Computed values

| Formula | Space group | Theory | Remark | Result |
|---|---|---|---|---|
| intermetallic PmPd6Zn | Fm-3m | r2SCAN meta-GGA | 4f moments left out | magnetic moment per atom 0.00 Bohr magnetons per atom |
| W3Ag | Pm-3m | DFT (PBEsol) | - | density of states N(E) averaged over approximately EF ± 0.2 eV 0.555 states/eV per atom; mean Fermi speed 6.307 10⁵ m/s |
| intermetallic TiTaNb2 | Fm-3m | WC | - | calculated energy gap 0.00 eV |
| MgCd3Zn2S6 (magnesium cadmium zinc sulfide) | P3m1 | PBE+D3(BJ) | - | directionally averaged hole effective mass (harmonic mean) 0.504 m_e |